Simulation summary

crystal & space group & case & functional & result \\
\hline
Zn3MgSe4 & I-42m, tetragonal & Se-on-Zn antisite (SeZn), on the 2b lattice site at 0, 0, 0.5 & HSE06 & transition level ε(1+/2+) measured from the VBM 0.31 eV; transition level ε(1+/2+) measured down from the CBM 2.37 eV; transition level ε(0/1+) measured from the VBM 0.69 eV; transition level ε(0/1+) measured down from the CBM 1.99 eV; transition level ε(1-/0) measured from the VBM 1.93 eV; transition level ε(1-/0) measured down from the CBM 0.74 eV \\
CeCsTeCl2 & Cmcm, orthorhombic & - & r²SCAN+rVV10 & density of states effective mass for electrons 1.5 m0; Nc at 300 K 4.4e+19 per cm³; energy distance to the next-lowest conduction band with the same spin orientation 0.43 eV; effective hole mass for density of states calculations 25 m0; Nv at 300 K 3.1e+21 per cm³; splitting between the top valence band and the next same-spin band 0.00 eV \\
Ga2Ca3As4 & Pnnm, orthorhombic & - & r2SCAN & shear elastic modulus 34.2 GPa; Young's modulus 84.0 GPa; transverse contraction ratio 0.23; volumetric mass density 4.31 g/cm3; K 48.9 GPa; universal elastic anisotropy (AU) 0.58 \\
LiMg2HgF8 & Cmmm & - & HSE06 & maximum magnitude of the atomic-sphere moment μ(Hg) 0.36 μ_B; maximum magnitude of the atomic-sphere moment μ(F) 0.16 μ_B \\